First-principles data

When electrons in 2H-LiNbS2 is calculated with HSE06 with spin–orbit coupling, the S at carrier concentration 1e+18 cm⁻³ and T = 300 K is -571 μV K⁻¹, the S at carrier concentration 1e+19 cm⁻³ and T = 300 K is -374 μV K⁻¹, the S at carrier concentration 1e+20 cm⁻³ and T = 300 K is -188 μV K⁻¹ and the S at carrier concentration 1e+21 cm⁻³ and T = 300 K is -64 μV K⁻¹.